First-principles data

* rhombohedral Re₄Ni₈Ga₃Ge (R3̄m): PBE cell volume V (hexagonal axes, Z = 3) 612.0 Å³
* TiGeO4 (Pnc2): PBE volume of the unit cell 120.4 Å³, number of formula units Z 2
* tetragonal ZnBeSe₂ (P4̄m2): r2SCAN+rVV10 volume of the unit cell 78.64 Å³, number of atoms in the cell 4, volume per atom 19.66 Å³
* YRuIn5 (P4/mmm): PET-MAD-S 1.6 (machine-learned potential) unit cell volume 160.0 Å³, number of atoms in the cell 7
* HfSiO4 (Fmmm): MACE-MPA-0 (machine-learned potential) volume of the unit cell 1151 Å³, number of formula units Z 8, volume per atom 23.97 Å³
* orthorhombic Pb₂ZrTiO₆ (PZT 50/50) (Pmm2): PBE volume of the unit cell (10 atoms) 144.2 Å³
* cubic Na₂TlBi (Fm3̄m): PBE volume of the unit cell 462.7 Å³, number of formula units Z 4, volume per atom 28.92 Å³
* tetragonal NaCuSnSe₂ (P4/nmm): HSEsol cell volume 219.3 Å³, number of formula units Z 2